Simulation summary

1. KSr4(BO3)3 (space group Ama2, #40): DFT-r2SCAN vibrational free energy (50 K) 81 meV/atom, vibrational free energy (100 K) 79 meV/atom, vibrational free energy (200 K) 68 meV/atom, vibrational free energy (298 K) 50 meV/atom, vibrational free energy (600 K) -39 meV/atom, vibrational free energy (1000 K) -209 meV/atom
2. indium monotelluride (InTe) (space group R3m, #160): r²SCAN+rVV10 vibrational free energy (50 K) 18 meV/atom, vibrational free energy (100 K) 10 meV/atom, vibrational free energy (200 K) -21 meV/atom, vibrational free energy (298 K) -63 meV/atom, vibrational free energy (600 K) -237 meV/atom, vibrational free energy (1000 K) -528 meV/atom
3. MnPtS4 (space group C2/m): r²SCAN+rVV10 vibrational free energy (50 K) 45 meV/atom, vibrational free energy (100 K) 43 meV/atom, vibrational free energy (200 K) 31 meV/atom, vibrational free energy (298 K) 9 meV/atom, vibrational free energy (600 K) -97 meV/atom, vibrational free energy (1000 K) -297 meV/atom
4. MgB (space group R-3m): r²SCAN+rVV10 vibrational free energy (50 K) 78 meV/atom, vibrational free energy (100 K) 78 meV/atom, vibrational free energy (200 K) 72 meV/atom, vibrational free energy (298 K) 60 meV/atom, vibrational free energy (600 K) -10 meV/atom, vibrational free energy (1000 K) -158 meV/atom
5. Ba(N3)Cl (space group P2_1/m, #11): DFT-r2SCAN vibrational free energy (50 K) 79 meV/atom, vibrational free energy (100 K) 76 meV/atom, vibrational free energy (200 K) 60 meV/atom, vibrational free energy (298 K) 35 meV/atom, vibrational free energy (600 K) -76 meV/atom, vibrational free energy (1000 K) -276 meV/atom
6. YTiSi2O7 (space group C2, #5): r²SCAN+U vibrational free energy (50 K) 87 meV/atom, vibrational free energy (100 K) 86 meV/atom, vibrational free energy (200 K) 79 meV/atom, vibrational free energy (298 K) 66 meV/atom, vibrational free energy (600 K) -5 meV/atom, vibrational free energy (1000 K) -152 meV/atom
7. Ca3AsCl3 (space group Pm-3m, #221): r²SCAN+rVV10 vibrational free energy (50 K) 28 meV/atom, vibrational free energy (100 K) 24 meV/atom, vibrational free energy (200 K) 4 meV/atom, vibrational free energy (298 K) -27 meV/atom, vibrational free energy (600 K) -166 meV/atom, vibrational free energy (1000 K) -410 meV/atom
8. vanadia (V2O5) (space group Cc, #9): DFT-r2SCAN vibrational free energy (50 K) 76 meV/atom, vibrational free energy (100 K) 75 meV/atom, vibrational free energy (200 K) 65 meV/atom, vibrational free energy (298 K) 49 meV/atom, vibrational free energy (600 K) -36 meV/atom, vibrational free energy (1000 K) -202 meV/atom
9. La3SbO7 (space group Cmcm, #63): DFT-r2SCAN vibrational free energy (50 K) 56 meV/atom, vibrational free energy (100 K) 54 meV/atom, vibrational free energy (200 K) 42 meV/atom, vibrational free energy (298 K) 22 meV/atom, vibrational free energy (600 K) -76 meV/atom, vibrational free energy (1000 K) -264 meV/atom
10. GaTeS3 (space group P2_1/c, #14): r²SCAN+rVV10 vibrational free energy (50 K) 36 meV/atom, vibrational free energy (100 K) 31 meV/atom, vibrational free energy (200 K) 11 meV/atom, vibrational free energy (298 K) -19 meV/atom, vibrational free energy (600 K) -152 meV/atom, vibrational free energy (1000 K) -388 meV/atom
11. Mg3Ta2Al18 (space group Fd-3m, #227): DFT-r2SCAN vibrational free energy (50 K) 41 meV/atom, vibrational free energy (100 K) 39 meV/atom, vibrational free energy (200 K) 26 meV/atom, vibrational free energy (298 K) 4 meV/atom, vibrational free energy (600 K) -108 meV/atom, vibrational free energy (1000 K) -314 meV/atom
12. KLi2As (space group Pmmn, #59): DFT-r2SCAN vibrational free energy (50 K) 40 meV/atom, vibrational free energy (100 K) 36 meV/atom, vibrational free energy (200 K) 19 meV/atom, vibrational free energy (298 K) -8 meV/atom, vibrational free energy (600 K) -132 meV/atom, vibrational free energy (1000 K) -354 meV/atom
13. CaFe2O4-type BaLa2O4: DFT-r2SCAN vibrational free energy (50 K) 41 meV/atom, vibrational free energy (100 K) 38 meV/atom, vibrational free energy (200 K) 22 meV/atom, vibrational free energy (298 K) -4 meV/atom, vibrational free energy (600 K) -123 meV/atom, vibrational free energy (1000 K) -340 meV/atom
14. ordered Mg0.25Hg0.75S (space group P-43m, #215): r²SCAN+rVV10 vibrational free energy (50 K) 30 meV/atom, vibrational free energy (100 K) 22 meV/atom, vibrational free energy (200 K) -4 meV/atom, vibrational free energy (298 K) -40 meV/atom, vibrational free energy (600 K) -193 meV/atom, vibrational free energy (1000 K) -456 meV/atom
15. Ba6N2Te3 (space group R-3c, #167): r²SCAN+rVV10 vibrational free energy (50 K) 21 meV/atom, vibrational free energy (100 K) 13 meV/atom, vibrational free energy (200 K) -17 meV/atom, vibrational free energy (298 K) -58 meV/atom, vibrational free energy (600 K) -227 meV/atom, vibrational free energy (1000 K) -511 meV/atom
16. Sr4Zr4O11 (space group Pm): DFT-r2SCAN vibrational free energy (50 K) 53 meV/atom, vibrational free energy (100 K) 51 meV/atom, vibrational free energy (200 K) 38 meV/atom, vibrational free energy (298 K) 17 meV/atom, vibrational free energy (600 K) -86 meV/atom, vibrational free energy (1000 K) -279 meV/atom
17. neodymium dioxymonocyanamide (Nd2O2(CN2)) (space group P-3m1, #164): DFT-r2SCAN vibrational free energy (50 K) 81 meV/atom, vibrational free energy (100 K) 79 meV/atom, vibrational free energy (200 K) 69 meV/atom, vibrational free energy (298 K) 52 meV/atom, vibrational free energy (600 K) -37 meV/atom, vibrational free energy (1000 K) -208 meV/atom
18. LaBiSnO6 (space group P-31c, #163): DFT-r2SCAN vibrational free energy (50 K) 60 meV/atom, vibrational free energy (100 K) 58 meV/atom, vibrational free energy (200 K) 47 meV/atom, vibrational free energy (298 K) 28 meV/atom, vibrational free energy (600 K) -67 meV/atom, vibrational free energy (1000 K) -249 meV/atom
19. La4FeGa3O12 (space group P-1, #2): r²SCAN+U vibrational free energy (50 K) 58 meV/atom, vibrational free energy (100 K) 56 meV/atom, vibrational free energy (200 K) 46 meV/atom, vibrational free energy (298 K) 27 meV/atom, vibrational free energy (600 K) -67 meV/atom, vibrational free energy (1000 K) -248 meV/atom
20. Ba2Zn2ClF7 (space group P2_1/m, #11): DFT-r2SCAN vibrational free energy (50 K) 38 meV/atom, vibrational free energy (100 K) 35 meV/atom, vibrational free energy (200 K) 18 meV/atom, vibrational free energy (298 K) -9 meV/atom, vibrational free energy (600 K) -132 meV/atom, vibrational free energy (1000 K) -354 meV/atom
21. Na2Mn(SO4)2·2H2O (space group P21/c): r²SCAN+U vibrational free energy (50 K) 132 meV/atom, vibrational free energy (100 K) 130 meV/atom, vibrational free energy (200 K) 121 meV/atom, vibrational free energy (298 K) 107 meV/atom, vibrational free energy (600 K) 33 meV/atom, vibrational free energy (1000 K) -112 meV/atom
22. Y2ScN3 (space group P-3m1, #164): DFT-r2SCAN vibrational free energy (50 K) 59 meV/atom, vibrational free energy (100 K) 58 meV/atom, vibrational free energy (200 K) 49 meV/atom, vibrational free energy (298 K) 33 meV/atom, vibrational free energy (600 K) -55 meV/atom, vibrational free energy (1000 K) -228 meV/atom